Compound, Space group, Functional, Bulk modulus [GPa]
SnCu2BaSeS3, Ama2, r²SCAN, 48